Simulation summary

With HSE06, we obtain for Zn₃Cd₂MgS₆ in P3m1 (-1% biaxial strain in the (11-20) plane) a perpendicular strain ε_⊥ along the (112̄0) normal of 0.879 %.
Calculations on hexagonal La₂O₃ in P3̄m1 (+2% biaxial strain in the (11-20) plane) with PBEsol yield a perpendicular strain ε_⊥ along the (112̄0) normal of -1.935 %.
With r²SCAN+D3(BJ), we obtain for cinnabar (HgS) in P3221 (-0.8% biaxial strain in the (11-20) plane) a perpendicular strain ε_⊥ along the (112̄0) normal of 0.552 %.